First-principles data

## NaTi2VSe4 [C2/m]
r2SCAN results
largest atomic magnetic moment: 2.46 Bohr magnetons
volume magnetization μ$_{0M}$: 0.00 T
abs(P(E$_{F}$)): 0.0 %
energy by which FM order is favored over the best competing order: -44 meV per magnetic atom